Simulation summary

Crystal; Symmetry; Functional; Result
Au2Al2STeSe2; C2; MS0; "cell volume V 393.4 Å³; number of formula units Z 2"
Y2Cu2Si; C2/c; r²SCAN; "cell volume V 377.4 Å³; number of atoms in the cell 20"